Sc$_2$PdNi$_3$Al$_2$ (space group P3m1, no. 156) by r²SCAN-L (remark: doubtful: the average over energy may be far from the value at the Fermi level itself, and can even change the other way) → electronic DOS in a window of about ±0.2 eV centered on the Fermi energy 0.723 states/eV per atom
Ba2IrAl (space group R3m) by rev-vdW-DF2 → electronic DOS in a window of about ±0.2 eV centered on the Fermi energy 0.927 states/eV per atom, average electron speed at the Fermi level 2.470 10⁵ m/s
CrWP$_8$ (space group C2, no. 5) by LAK → electronic DOS in a window of about ±0.2 eV centered on the Fermi energy 0.082 states/eV per atom
WRu (space group R3) by vdW-DF3-opt2 → electronic DOS in a window of about ±0.2 eV centered on the Fermi energy 0.936 states/eV per atom
Hf$_2$Ti$_3$CN$_4$ (space group I4mm, no. 107), (110) surface plane, thickness t = 4.4 Å by HSEsol (remark: doubtful) → electronic DOS in a window of about ±0.2 eV centered on the Fermi energy 0.295 states/eV per atom
Mn$_5$GaAl$_4$ (space group P4/mmm, no. 123) by r2SCAN meta-GGA → electronic DOS in a window of about ±0.2 eV centered on the Fermi energy 0.545 states/eV per atom, DOS spin polarization near E$_F$ -38.43 %, largest local magnetic moment (spin contribution) 3.393 μ_B
Ti4As5 (space group I4/m) by r2SCAN meta-GGA → electronic DOS in a window of about ±0.2 eV centered on the Fermi energy 0.385 states/eV per atom
Ta4Rh5In (space group P4/mmm), (110) surface, 8.1 Å film by DFT (PBEsol) → electronic DOS in a window of about ±0.2 eV centered on the Fermi energy 0.834 states/eV per atom
Pt$_4$Co$_4$Ge (space group I4/mmm, no. 139) by DFT-LDA → electronic DOS in a window of about ±0.2 eV centered on the Fermi energy 1.124 states/eV per atom, DOS spin polarization near E$_F$ -53.30 %, shear modulus (VRH average) 96.66 GPa, isotropic Young's modulus in the Voigt–Reuss–Hill (VRH) scheme 256.4 GPa, C$_{11}$ 360.3 GPa, C$_{12}$ 157.2 GPa
SrPtIn (space group Pnma, no. 62), (010) surface plane, thickness t = 4.5 Å by r2SCAN meta-GGA (remark: doubtful) → electronic DOS in a window of about ±0.2 eV centered on the Fermi energy 0.360 states/eV per atom
MoFeIr$_2$ (space group P4/mmm, no. 123), +2.4% axial strain along [001] at fixed cross-section by mTASK → electronic DOS in a window of about ±0.2 eV centered on the Fermi energy 0.585 states/eV per atom, average electron speed at the Fermi level 4.581 10⁵ m/s
MnIrCoGe (space group F$\bar{4}$3m, no. 216) by PBEsol+SOC → electronic DOS in a window of about ±0.2 eV centered on the Fermi energy 0.291 states/eV per atom, largest local magnetic moment (spin contribution) 3.284 μ_B, maximum absolute m$_{orb}$ over all atomic sites 0.058 μ_B
Pd2AuTe6(10-10) surface (space group P-31m), t_film = 12.3 Å by DFT (PBEsol) → electronic DOS in a window of about ±0.2 eV centered on the Fermi energy 0.516 states/eV per atom
LaNiRuGe$_2$ (space group P4/nmm, no. 129), constrained to the LaNiRuSn$_2$ lattice by DFT (PBEsol) → electronic DOS in a window of about ±0.2 eV centered on the Fermi energy 0.586 states/eV per atom
Ca$_2$Os$_2$Ge$_2$C (space group C2/m, no. 12) by vdW-DF3-opt2 → electronic DOS in a window of about ±0.2 eV centered on the Fermi energy 0.351 states/eV per atom
NbCu (space group P4/mmm, no. 123) by HSE06 hybrid DFT → electronic DOS in a window of about ±0.2 eV centered on the Fermi energy 0.744 states/eV per atom, average electron speed at the Fermi level 5.446 10⁵ m/s